r2SCAN's bands fitted to HSE06's (with spin-orbit coupling) gives trigonal ordered HfTe0.75Se0.75S0.5 (P3m1, trigonal) (temperature: 300, bands: hse06, doping: 20) a band gap Eg used in the calculation (HSE06 including spin–orbit interaction, overlap counted as negative) of 0.26 eV.